DFT results

rhombohedral La2BiSe (lanthanum bismuth selenide) (#166) was studied in r2SCAN+rVV10, where its compression modulus equals 63 GPa.